formula & symmetry & functional & result \\
\hline
Hf1 Pd3 & Pm$\bar{3}$m & DFT (r2SCAN) & unit cell volume 63.08 Å³; number of formula units Z 1 \\
In1 Se2 & C2/m & r2SCAN+rVV10 & unit cell volume (Z = 4) 313.3 Å³ \\
Nb2 O4 Sr1 & Pbcm & DFT (r2SCAN) & unit cell volume (Z = 4) 376.6 Å³; volume per atom 13.45 Å³ \\
Fe1 Ge1 La1 N1 & P4/nmm & DFT (r2SCAN) & unit cell volume 131.2 Å³; number of atoms in the cell 8; volume per atom 16.40 Å³ \\
Cl1 I1 Tl1 & P2$_{1}$/c & r2SCAN+rVV10 & unit cell volume 434.6 Å³; number of formula units Z 4 \\
Cd1 Mg1 P2 S6 & C2 & r2SCAN+rVV10 & unit cell volume 426.4 Å³; number of atoms in the cell 20 \\
Gd2 O4 Zn1 & C2/m & DFT (r2SCAN) & unit cell volume (Z = 4) 412.2 Å³ \\
Cd5 Hg2 S7 & I$\bar{4}$m2 & SevenNet-0 (machine-learned potential) & unit cell volume 741.8 Å³; number of formula units Z 2 \\